DFT results

| formula | space group | case | functional | remark | result |
|---|---|---|---|---|---|
| orthorhombic Sc2Ga3AlN6 | No. 65 | - | PET-OMAD-S (machine-learned potential) | - | lowest ω_opt(Γ) (< 0 if imaginary) 134.6 1/cm |
| SrAg2SiSTe3 | Cm | - | HSE06 hybrid DFT | - | lowest ω_opt(Γ) (< 0 if imaginary) 20.74 1/cm |
| PdAlTe4 | C2/m | -1.6% biaxial strain in the (001) plane | r2SCAN meta-GGA | - | lowest ω_opt(Γ) (< 0 if imaginary) 65.91 1/cm |
| trigonal K3Ta2BiO9 | No. 164 | biaxial ε_∥ = +0.75%, (0001) plane | MACE-MPA-0 (machine-learned potential) | - | lowest ω_opt(Γ) (< 0 if imaginary) 111.8 1/cm |
| MAX-phase Mo2GaC | - | biaxial ε_∥ = +2%, (0001) plane | r2SCAN meta-GGA | - | lowest ω_opt(Γ) (< 0 if imaginary) 83.94 1/cm |
| tetragonal Mg2WPt3 | No. 123 | - | DFT (PBEsol) | - | lowest ω_opt(Γ) (< 0 if imaginary) 56.11 1/cm; ρ_ph(300 K) in the ab plane 7.691 μΩ·cm; ρ_ph(300 K) along c 12.37 μΩ·cm; electron-phonon coupling parameter 0.240; average distance an electron travels between collisions at room temperature 17.57 nm |
| orthorhombic HgZn2SeTe2 | No. 44 | ε = +1% along [010], all other strain components zero | r2SCAN meta-GGA | - | lowest ω_opt(Γ) (< 0 if imaginary) 27.03 1/cm |
| Y4Se3SCl4 | Fmm2 | +2.25% shear strain between [100] and [001] | PET-MAD-S 1.6+D3(BJ) (machine-learned potential) | - | lowest ω_opt(Γ) (< 0 if imaginary) 61.96 1/cm |
| tetragonal MoWO6 | No. 99 | (001)-plane biaxial strain: -3%, cell clamped out of plane | DFT (PBEsol) | - | lowest ω_opt(Γ) (< 0 if imaginary) -415.0 1/cm |
| orthorhombic V6NbMo | No. 38 | - | MACE-MPA-0 (machine-learned potential) | - | lowest ω_opt(Γ) (< 0 if imaginary) 160.7 1/cm |
| tetragonal USn | No. 123 | - | PET-OMat-S (machine-learned potential) | doubtful: it relaxed to a cell whose proportions differ from the given one's by over 8% | lowest ω_opt(Γ) (< 0 if imaginary) 88.70 1/cm |
| WFeCoSi | F-43m | - | r2SCAN meta-GGA | - | lowest ω_opt(Γ) (< 0 if imaginary) 202.8 1/cm |
| hexagonal TaNb2C3 | No. 187 | - | DFT (PBEsol) | - | lowest ω_opt(Γ) (< 0 if imaginary) 40.20 1/cm |
| ZrCo2P2 | P-3m1 | - | MACE-MPA-0 (machine-learned potential) | - | lowest ω_opt(Γ) (< 0 if imaginary) 147.9 1/cm |
| triclinic GaBr2I | No. 2 | pressurized to 4 GPa | PET-MAD-S 1.6+D3(BJ) (machine-learned potential) | - | lowest ω_opt(Γ) (< 0 if imaginary) 44.63 1/cm |
| rhombohedral Ti2GaN | No. 160 | - | DFT (PBEsol) | - | lowest ω_opt(Γ) (< 0 if imaginary) 121.7 1/cm; ρ_ph(300 K) in the ab plane 18.08 μΩ·cm; ρ_ph(300 K) along c 41.07 μΩ·cm; electron-phonon coupling parameter 0.277; average distance an electron travels between collisions at room temperature 6.931 nm |